crystal & space group & functional & Fröhlich polaron binding energy E$_p$ (hole) [meV] & Fröhlich polaron binding energy E$_p$ (electron) [meV] \\
\hline
Ga$_3$AlN$_4$ & Pm & DFT (r2SCAN) & 135 & 49 \\
Sr3AlO4F & I4/mcm & DFT (r2SCAN) & 324 & 141 \\